Calculated properties

In experiments on ZnGeN2 (Pna21), the band gap is 3.3 eV (approximate value). With PBEsol, we obtain for ZnGeN₂ (zinc germanium nitride) (space group R3̄m) a computed bandgap energy of 0.75 eV.

With HSE06, we obtain for Li4OBr2 (space group I4/mmm) a computed bandgap energy of 6.09 eV.

With r2SCAN, we obtain for cubic boron arsenide (space group F4̄3m) an effective e33 along the optimum direction of 0.22 C/m2, a longitudinal d_max of 0.7 pC/N, a highest shear-mode piezoelectric charge coefficient of 1.2 pC/N, a hydrostatic piezoelectric strain coefficient (magnitude) of 0.0 pC/N, a max. longitudinal piezo voltage constant g of 8.3 mV m/N and a maximum thickness-mode electromechanical coupling coefficient k_t² of 0.2 %.

With r2SCAN, we obtain for Nb₂V₄Ga₃C₃ (niobium vanadium gallium carbide) (space group C2/c) an EFG Vzz (Nb) of 2.25 ×10²¹ V/m², a ηQ(Nb) of 0.31, an abs(CQ) for Nb of 17.4 MHz and a highest nuclear quadrupole resonance frequency of niobium of 2.88 MHz.

Calculations on Zr₁₀Si₃Sb₃ (space group P6̄2m) with r2SCAN yield a 5p-projected electron count per Sb site in the occupied bands of 3.5 and a centre of gravity of the occupied Sb 5p states with respect to the Fermi energy of -4.01 eV.

With r2SCAN+rVV10, we obtain for Rb₃AcPu₂S₆ (rubidium actinium plutonium sulfide) (space group C2/m) a me* of 11.00 m_e.

With r2SCAN, we obtain for CeZn₃ intermetallic (space group Pnma) a maximum local spin magnetic moment μ_spin within a sphere of 0.94 μB and a stabilization energy of the best altermagnetic state over the best competing magnetic state of -7.6 meV per magnetic atom.

Calculations on CrNbMoO₆ (chromium niobium molybdenum oxide) (space group C2/c) with r2SCAN+U yield a closest Nb–O contact distance of 1.94 Å, a closest Cr–O contact distance of 1.98 Å and a closest Mo–O contact distance of 2.02 Å.